Computed values

formula, space group, method, net magnetic moment [μB/formula unit]
orthorhombic Hg2Ag5Mg, Pbam, r2SCAN+rVV10, 0.00
trigonal NbTl3O4, P-3, r2SCAN+rVV10, 0.00
tetragonal VNbO4, I4_1md, PBEsol, 2.00
cubic NbAlRa2O6, Fm-3m, r2SCAN, 0.00